Calculations on AuPtTe4 (C2/m) with r2SCAN+rVV10 yield a density of states at the Fermi energy of 0.36 per eV per atom. Calculations on Ca2CuGe4Mn3 (P-4m2) with r2SCAN yield a density of states at the Fermi energy of 0.25 per eV per atom.